compound	space group	case	method	bulk modulus [GPa]
disilicon dinitride oxide (Si₂ON₂)	Aea2	-	r²SCAN	178
As2 Ca1 In2	P6₃/mmc	-	r2SCAN+rVV10	55
As2 P3 Te1 Y6	C2/m	lattice fixed to that of La₆As₂P₃Te	MACE-MPA-0 (machine-learned potential)	31
Sc3MgN	Pm-3m	-	r²SCAN	96
Nb3 Zn1	P4/nmm	-	r²SCAN	152
Sc5Al2Sn	I4/mcm	-	r²SCAN	72
Co1 Cu4 Sc5	P4/mmm	-	r²SCAN	96
Pd14 Sb1 Sn1	P4/mmm	-	r²SCAN	176
C4H7K3O12P2	P-1	-	r2SCAN+rVV10	21
Hf2 N1 Zn1	Cmcm	-	r²SCAN	164
Ge1 Pd5	Cmmm	-	r²SCAN	177
Ga1 S2 Te1 Y4	P2/m	-	r²SCAN	74